{"compound": "MgCa2Li4Si2N6", "space_group": "C2/m", "system": "C atom occupying a N lattice site, site 4i at 0.38 0 0.69, in the growth that favours it most", "method": "r2SCAN with HSE06 band edges", "formation energy for EF in the middle of the band gap [eV]": 0.86}
{"compound": "BaGeSiS4", "space_group": "P21/m", "system": "Ga atom occupying a Ge lattice site, in the growth that favours it most", "method": "r2SCAN+rVV10 with HSE06 band edges", "formation energy for EF in the middle of the band gap [eV]": 1.34}
{"compound": "CdInPSe", "space_group": "R3m", "system": "O on P's site, in the growth that favours it most", "method": "r2SCAN+rVV10 with HSE06 band edges", "formation energy for EF in the middle of the band gap [eV]": 1.48}
{"compound": "osmium sesquisilicide", "space_group": "Pbcn", "system": "H interstitial, in the growth that favours it most", "method": "r2SCAN with HSE06 band edges", "formation energy for EF in the middle of the band gap [eV]": 1.17}
{"compound": "Ti2HfCaO7", "space_group": "P-1", "system": "vacant O site, site 2i at 0.07 0.22 0.79, in the growth that favours it most", "method": "r2SCAN with HSE06 band edges", "remark": "further charges may be stable", "formation energy for EF in the middle of the band gap [eV]": -2.46}
{"compound": "CdBeTe2", "space_group": "I-42d", "system": "Be vacancy, in the growth that favours it most", "method": "r2SCAN+rVV10 with HSE06 band edges", "remark": "further charges may be stable", "formation energy for EF in the middle of the band gap [eV]": 0.06}
{"compound": "Sc2Se2S", "space_group": "C2/m", "system": "vacant Sc site, site 2d at 0 0.5 0.5, in the growth that favours it most", "method": "r2SCAN with HSE06 band edges", "remark": "further charges may be stable", "formation energy for EF in the middle of the band gap [eV]": 1.26}
{"compound": "CsYSe2O8", "space_group": "P-3m1", "system": "F atom occupying an O lattice site, site 2d at 1/3 2/3 0.09, in equilibrium with the phases into which the crystal would decompose", "method": "r2SCAN with HSE06 band edges", "remark": "The perfect crystal gains by a distortion that a defect or a carrier set off in another calculation, so it is probably unstable at 0 K, and these numbers are for the undistorted form", "formation energy for EF in the middle of the band gap [eV]": 1.11}
{"compound": "GaLaTe2", "space_group": "P21/m", "system": "Br atom occupying a Te lattice site, site 2e at 0.7 0.25 0.42, in the growth that favours it most", "method": "r2SCAN+rVV10 with HSE06 band edges", "formation energy for EF in the middle of the band gap [eV]": 0.66}
{"compound": "ordered In0.5Al0.5P", "space_group": "I-42d", "system": "In-on-Al antisite, in the growth that favours it most", "method": "r2SCAN with HSE06 band edges", "formation energy for EF in the middle of the band gap [eV]": 0.11}
{"compound": "In5Bi3S12", "space_group": "C2/m", "system": "Mg atom occupying an In lattice site, site 2c at 0 0 0.5, in the growth that favours it most", "method": "r2SCAN with HSE06 band edges", "remark": "further charges may be stable", "formation energy for EF in the middle of the band gap [eV]": 0.13}
{"compound": "PtNa2Se2", "space_group": "Cmc21", "system": "As atom occupying a Se lattice site, site 4a at 0 0.22 0.5, in the growth that favours it most", "method": "r2SCAN with HSE06 band edges", "remark": "further charges may be stable", "formation energy for EF in the middle of the band gap [eV]": 1.17}